Calculations on Zr0.62N0.38 glass with r²SCAN (remark: a learned potential made the glass; some cells are partly ordered) yield a 300 K resistivity by the Kubo-Greenwood (KG) method of 275 μΩ·cm.